Computed values

With r2SCAN with HSE06 band edges, we obtain for Ge_Si in α-Si3N4 (Wyckoff 6c, x = 0.08, y = 0.51, z = 0, in the chemical potential limit that most favors the defect) a formation energy ΔE_f with the Fermi level at the center of the bandgap of 1.16 eV.

Calculations on GdPt2Si2 in No. 129 with r²SCAN yield a resistivity–mean free path product along the worst axis of 22.7 ×10⁻¹⁶ Ω m².